Computed values

formula; space group; case; theory; result
Hg(PF6)I; P1; -; r²SCAN+rVV10; "electron effective mass along a 0.20 m₀; electron effective mass me* at 9° from c 1.4 m₀; electron effective mass m* along a direction tilted 9° from the reciprocal axis b* 2.2 m₀"
HfNb2; Cmmm; -; r²SCAN; calculated band-gap energy 0.00 eV
AlSbSe4; C2/m; at a temperature of 300 K; r²SCAN+rVV10; "percentage ratio of third-order to harmonic forces under classical thermal sampling 18; percentage share of four-phonon interactions in the scattering of heat-conducting phonons 5; tunnelling contribution as a percentage of thermal conductivity 1"
BaFeGa3; Pm-3m; -; r²SCAN; "zz component of the Ba electric-field-gradient tensor in its principal axis system 0.00 ×10²¹ V/m²; zz component of the Fe electric-field-gradient tensor in its principal axis system 0.00 ×10²¹ V/m²; zz component of the Ga electric-field-gradient tensor in its principal axis system -15.4 ×10²¹ V/m²; η of the EFG at Ga 0.00; magnitude of CQ(Ga) 63.7 MHz; max. NQR freq. (Ga) 31.9 MHz"